Computed values

r2SCAN with HSE06 band edges predicts that a H interstitial defect (H_i) in rutile SnO2 [P42/mnm] (in the growth that favours it most) has a defect formation energy of the +1 charge state for E_F at the valence band edge of -1.87 eV and a defect formation energy of the 0 charge state for E_F at the valence band edge of 0.95 eV. DFT (r2SCAN) gives hexagonal YV6Sn2Ge4 [P6/mmm] a formation enthalpy of -0.4 eV atom⁻¹. DFT-PBEsol gives Mg7Ga [Fm-3m] a ν_H of 0.276, a longitudinal sound speed in the polycrystalline material of 5.379 km/s, a transverse elastic wave velocity in the polycrystal of 2.992 km/s and a Debye temperature from elastic wave velocities of 356.5 K. DFT (r2SCAN) predicts that orthorhombic Y3Mg2Ru [Cmmm] has an unscreened Drude ħω_p of 2.64 eV, a minimum unscreened plasma energy over polarizations of 2.40 eV, a lowest plasmon frequency of 11.49 eV, a percentage of solar radiation absorbed by an opaque slab of 44 %, a visible transmittance T_vis at a film thickness of 10 nm of 25 % and a spectral width of the hyperbolic regime of 0.00 eV. HSE03 gives tetragonal Hf2SnSb3 [P-4m2] a calculated energy gap of 0.0 eV. DFT (r2SCAN) gives orthorhombic Mg2Rh3Sn [Cmmm] a spectral width of the hyperbolic regime of 0.00 eV and a mean imaginary part of the interband dielectric function from 800 to 2500 nm of 25. DFT (r2SCAN) gives orthorhombic La3Ni4 [Immm] a spectral width of the hyperbolic regime of 0.00 eV and a mean imaginary part of the interband dielectric function from 800 to 2500 nm of 35. hybrid DFT (HSE06) predicts that orthorhombic Lu2Mo3O12 has a high-frequency relative permittivity of 2.71, a lowest optical phonon frequency at Γ of 39 cm-1 and a top of the phonon spectrum at Γ with the LO–TO correction applied of 1021 cm-1. PBEsol+SOC gives rhombohedral VPbO2 [R-3m] (-1% uniaxial strain along [11-20]) a magnetization M of 0.4 Bohr magnetons per atom. DFT (r2SCAN) predicts that La2Ru2Sn2N [C2/m] has a ρλ product along the least favorable axis of 63.3 ×10⁻¹⁶ Ω m². a photodiode's simulation (drift-diffusion, with HSE06's gap and AMSET on r2SCAN's bands) predicts that monoclinic TlSb3S5 [P21/c] has a photodiode f_3dB of 0.43 GHz, a bandwidth-efficiency product of 0.43 GHz, a saturation current density J_sat of 78.7 A/cm² and a quantum efficiency η at λ = 355 nm of 100 %. r2SCAN shifted to the HSE06 gap predicts that BaAgB3S6 [Cc] has a refractive index at 14° from [001] at a wavelength of 589 nm of 1.95, a b-axis refractive index at 589 nm of 2.38 and a RI at 589 nm (vibration direction 14° from a) of 2.41.